Simulation summary

r2SCAN gives InVSe2 (indium vanadium selenide) (P-6m2) (+0.75% shear deformation between [0001] and [1-100]) a min. optical phonon freq. at Γ (imag. as negative) of 22.79 1/cm.